Computed values

Ti3Co3NiPtAl2 (space group No. 8), -1.2% uniaxial strain along [010] by PBEsol+DMFT → largest lasting magnetic moment of any d shell in the paramagnetic regime 0.599 μB, maximum instantaneous local moment of a d shell 1.603 μB, mass enhancement factor 1.610
Fe2Pt4Ni3 (space group C2/m) by PBEsol+DMFT → largest lasting magnetic moment of any d shell in the paramagnetic regime 2.672 μB, maximum instantaneous local moment of a d shell 2.872 μB
TaMoSi2C4 (space group No. 156), at 6 GPa by PBEsol+DMFT → largest lasting magnetic moment of any d shell in the paramagnetic regime 0.232 μB, maximum instantaneous local moment of a d shell 1.744 μB, mass enhancement factor 1.110
CaLaIrCo (space group No. 38) by PBEsol+DMFT → largest lasting magnetic moment of any d shell in the paramagnetic regime 0.545 μB, maximum instantaneous local moment of a d shell 1.499 μB, mass enhancement factor 1.643
ScPdAs (space group No. 216), on the lattice of ScPdSb by PBEsol+DMFT → largest lasting magnetic moment of any d shell in the paramagnetic regime 0.003 μB, maximum instantaneous local moment of a d shell 0.757 μB
ferropseudobrookite (FeTi2O5), (001) facet, 10.0 Å film by PBEsol+DMFT → largest lasting magnetic moment of any d shell in the paramagnetic regime 3.834 μB, maximum instantaneous local moment of a d shell 3.865 μB
TiCo3Al5 (space group Imm2) by PBEsol+DMFT → largest lasting magnetic moment of any d shell in the paramagnetic regime 0.106 μB, maximum instantaneous local moment of a d shell 1.610 μB, mass enhancement factor 1.206
NbGeO4 (space group Cmmm), +2% biaxial strain in the (001) plane by PBEsol+DMFT → largest lasting magnetic moment of any d shell in the paramagnetic regime 0.173 μB, maximum instantaneous local moment of a d shell 1.430 μB, mass enhancement factor 1.158
diaboleite (H4Pb2CuO4Cl2) by PBEsol+DMFT → largest lasting magnetic moment of any d shell in the paramagnetic regime 0.881 μB, maximum instantaneous local moment of a d shell 0.946 μB
L21 ZrCo2Al by PBEsol+DMFT → largest lasting magnetic moment of any d shell in the paramagnetic regime 0.401 μB, maximum instantaneous local moment of a d shell 1.442 μB
WAu2Ni2 (space group No. 12) by PBEsol+DMFT → largest lasting magnetic moment of any d shell in the paramagnetic regime 0.030 μB, maximum instantaneous local moment of a d shell 1.023 μB, mass enhancement factor 1.135
RuCuAl2 (space group No. 67) by PBEsol+DMFT → largest lasting magnetic moment of any d shell in the paramagnetic regime 0.137 μB, maximum instantaneous local moment of a d shell 1.389 μB, mass enhancement factor 1.144
MoMnIrGe (space group F-43m), +1% uniaxial strain along [001] by PBEsol+DMFT → largest lasting magnetic moment of any d shell in the paramagnetic regime 2.742 μB, maximum instantaneous local moment of a d shell 3.069 μB
MoPt2Cd (space group No. 123) by PBEsol+DMFT → largest lasting magnetic moment of any d shell in the paramagnetic regime 0.066 μB, maximum instantaneous local moment of a d shell 1.785 μB, mass enhancement factor 1.080
ZrPdAuIn (space group No. 216), +1% biaxial strain in the (111) plane by PBEsol+DMFT → largest lasting magnetic moment of any d shell in the paramagnetic regime 0.019 μB, maximum instantaneous local moment of a d shell 0.714 μB, mass enhancement factor 1.006
TiAgZn (space group No. 187) by PBEsol+DMFT → largest lasting magnetic moment of any d shell in the paramagnetic regime 0.292 μB, maximum instantaneous local moment of a d shell 1.751 μB, mass enhancement factor 1.250
SrLaNiO4 (space group No. 107), (100) facet, 5.7 Å film by PBEsol+DMFT → largest lasting magnetic moment of any d shell in the paramagnetic regime 1.605 μB, maximum instantaneous local moment of a d shell 1.743 μB
Au5Co (space group No. 65) by PBEsol+DMFT → largest lasting magnetic moment of any d shell in the paramagnetic regime 1.844 μB, maximum instantaneous local moment of a d shell 1.940 μB
Ni7Li3Cu2 (space group No. 25) by PBEsol+DMFT → largest lasting magnetic moment of any d shell in the paramagnetic regime 0.265 μB, maximum instantaneous local moment of a d shell 1.005 μB, mass enhancement factor 2.048
CuCrTe2 (space group No. 166) by PBEsol+DMFT → largest lasting magnetic moment of any d shell in the paramagnetic regime 3.311 μB, maximum instantaneous local moment of a d shell 3.526 μB
Cr3Si-type Mo3Pt, at 20 GPa by PBEsol+DMFT → largest lasting magnetic moment of any d shell in the paramagnetic regime 0.128 μB, maximum instantaneous local moment of a d shell 1.760 μB, mass enhancement factor 1.108
WNiRh (space group No. 12), 2 + 2 superlattice by PBEsol+DMFT → largest lasting magnetic moment of any d shell in the paramagnetic regime 0.077 μB, maximum instantaneous local moment of a d shell 1.262 μB, mass enhancement factor 1.176
Cu2STe (space group P-4m2), +2.4% biaxial strain in the (100) plane, other dimensions held by PBEsol+DMFT → largest lasting magnetic moment of any d shell in the paramagnetic regime 0.016 μB, maximum instantaneous local moment of a d shell 0.421 μB, mass enhancement factor 1.010
Ca2Ni2Al (space group No. 71) by PBEsol+DMFT → largest lasting magnetic moment of any d shell in the paramagnetic regime 0.033 μB, maximum instantaneous local moment of a d shell 0.911 μB, mass enhancement factor 1.134
Pt4Ni5 (space group No. 139), (100) facet, 7.8 Å film by PBEsol+DMFT → largest lasting magnetic moment of any d shell in the paramagnetic regime 0.746 μB, maximum instantaneous local moment of a d shell 1.059 μB
CrIrCo2 (space group No. 63) by PBEsol+DMFT → largest lasting magnetic moment of any d shell in the paramagnetic regime 0.306 μB, maximum instantaneous local moment of a d shell 2.037 μB, mass enhancement factor 1.460
SrCaMnO4 (space group No. 107), neutral Mn-on-Sr antisite, 28-atom cell by PBEsol+DMFT → largest lasting magnetic moment of any d shell in the paramagnetic regime 4.856 μB, maximum instantaneous local moment of a d shell 4.870 μB
stannite Cu2HgSnTe4, Mn-on-Cu substitution, 1 in 8 by PBEsol+DMFT → largest lasting magnetic moment of any d shell in the paramagnetic regime 4.786 μB, maximum instantaneous local moment of a d shell 4.810 μB
TaPd (space group No. 129) by PBEsol+DMFT → largest lasting magnetic moment of any d shell in the paramagnetic regime 0.018 μB, maximum instantaneous local moment of a d shell 0.820 μB, mass enhancement factor 1.008
MnRh2Pt6 (space group C2/m) by PBEsol+DMFT (remark: not the ground state) → largest lasting magnetic moment of any d shell in the paramagnetic regime 3.750 μB, maximum instantaneous local moment of a d shell 3.889 μB
BaRhSbO6 (space group P-31c), on the lattice of BaRhBiO6 by PBEsol+DMFT → largest lasting magnetic moment of any d shell in the paramagnetic regime 1.380 μB, maximum instantaneous local moment of a d shell 1.878 μB
Mg4TiSiO8 (space group F-43m) by PBEsol+DMFT → largest lasting magnetic moment of any d shell in the paramagnetic regime 0.000 μB, maximum instantaneous local moment of a d shell 1.192 μB